* scheelite-type hafnium germanate: r2SCAN+D3 lattice constant a 4.845 Å, lattice constant c 10.487 Å; vs experimental value: a = 4.862 Å (scheelite, X-ray diffraction)
* TiVCSi in P-3m1, #164, uniaxial [0001] strain of -2.4%: PET-OMAD-S (machine-learned potential) energy relative to the unstrained cell 5.831 meV/atom, uniaxial stress, positive in tension -6.463 GPa
* CdInAlSnN4 in I-4, #82: DFT (r2SCAN) density 6.33 g/cm³, energy above competing phases 95 meV/atom, cohesive energy 4.03 eV/atom
* Al3NbO6 in C2/m: DFT (r2SCAN) density 4.38 g/cm³, energy above competing phases 58 meV/atom, cohesive energy 6.49 eV/atom
* CsRb2LiF4 in Imm2, #44: DFT (PBEsol) formation energy -2.65 eV/atom
* Ag5SbS4 in Cmc21, electrons: r2SCAN+SOC (remark: The undoped crystal's own electrons and holes change the coefficient by 10 μV/K or more up to 10¹⁸ per cm³ at 900 K, and the second set's often at heavier doping and lower temperature too. Those values hang on the gap, and on giving electrons and holes the same relaxation time. r2SCAN usually makes a gap too narrow. HSE06 gives these bands a gap of 1.54 eV) Seebeck coefficient at 300 K (doping 1e+18 per cm³) -327 μV/K, Seebeck coefficient at 300 K (doping 1e+19 per cm³) -151 μV/K, Seebeck coefficient at 300 K (doping 1e+20 per cm³) -68 μV/K
* Zr3GeP in P1, #1, ordered, space group Cm, 38% unlike pairs: hybrid DFT (HSE06) (remark: doubtful: it includes the strain energy of another functional's geometry) energy relative to the Cmcm order 118.1 meV/atom
* Ni3Zn3Ge in R-3m, #166: DFT (r2SCAN) field gradient Vzz (Ni) 2.76 ×10²¹ V/m², field gradient's asymmetry (Ni) 0.54, quadrupole coupling size (Ni) 10.8 MHz, highest NQR line (Ni) 5.66 MHz, field gradient Vzz (Zn) 6.68 ×10²¹ V/m², field gradient's asymmetry (Zn) 0.45
* LiAc2Pt4Si3 in P-4m2, #115: DFT (r2SCAN) electrons per atom (filled shells, Si 3p) 2.8, band centre from the Fermi level (filled shells, Si 3p) -3.69 eV
* NaEuCr2O8 in I-4, #82: DFT (r2SCAN) magnetisation 0.47 T
* LiTlSrBr4 in P21/m: r2SCAN+rVV10 field gradient Vzz (Li) -0.036 ×10²¹ V/m², field gradient's asymmetry (Li) 0.38, quadrupole coupling size (Li) 0.035 MHz, highest NQR line (Li) 0.018 MHz, field gradient Vzz (Tl) -6.72 ×10²¹ V/m², field gradient's asymmetry (Tl) 0.86
* Cr2Os6C in P-3m1, #164: DFT (r2SCAN) density 18.43 g/cm³, cohesive energy 7.01 eV/atom, states at Fermi level 0.612 per eV per atom
* NH4(H3PO4)(H2PO4) in P21/c, #14: r2SCAN+rVV10 formation energy -1.44 eV/atom
* Pd16S7 in I-43m, #217, (100) facet, outermost layer 2 Pd, subsurface 2 Pd and 2 S: DFT (r2SCAN) work function 4.63 eV
* Ta6MnGa2 in P-62m, #189: DFT (r2SCAN) formation energy -0.18 eV/atom
* L12 NbRu3 in Pm-3m: DFT (LDA) density of states within about 0.2 eV of the Fermi level 1.120 states/eV per atom, mean Fermi velocity 4.880 10⁵ m/s
* Rb2K2HgP2 in R-3m, #166: hybrid DFT (HSE06) theoretical smallest direct gap 1.591 eV
* Ba2CaSeO6 in Fm-3m, #225, p-type conduction: HSE06+SOC highest power factor over relaxation time (300 K) 34 ×10¹⁰ W/(m K² s), highest power factor over relaxation time (600 K) 54 ×10¹⁰ W/(m K² s), highest power factor over relaxation time (900 K) 61 ×10¹⁰ W/(m K² s)
* film of TiAl(101) on diamond-type C(111): r2SCAN+rVV10 with HSE06 band edges electron barrier 4.01 eV
* K2ZnSnO3 in P213, #198: hybrid DFT (HSE06) theoretical band gap 3.29 eV
* CSe2 (carbon diselenide) in P42/mnm, #136, 2 GPa: r2SCAN0 theoretical band gap 3.31 eV
* film of AlGa3N4(010) [wurtzite (11-20)] on MnTiO3(01-12): r2SCAN+rVV10 work of separation 2.73 J/m², shortest distance across 1.82 Å, interface dipole 0.391 eV
* Al7N3Sb4 in R3, #146: hybrid DFT (HSE06) lowest optical phonon at the zone centre (negative if imaginary) 80.79 cm⁻¹
* Cs4Re6Se13 in C2/c, #15: r2SCAN+rVV10 hole mass (at 6° from [101]) 1.0 m_e, hole mass (at 23° from a) 2.3 m_e, hole mass (along b) 6.4 m_e